Computed values

r²SCAN predicts that Ti2MnRh2CuGa2 in P-4m2 has a Drude plasma frequency of 3.2 eV, a root-mean-square Fermi velocity of 0.41 ×10⁶ m/s, a logarithmic average phonon frequency ω_log of 18 meV, an Allen–Dynes root-mean-square phonon frequency ω2 of 22 meV, a product λ⟨ω²⟩ of electron-phonon coupling strength and mean-square phonon energy of 100 meV² and a phonon energy at 50% of the integrated e-ph coupling strength λ of 17 meV.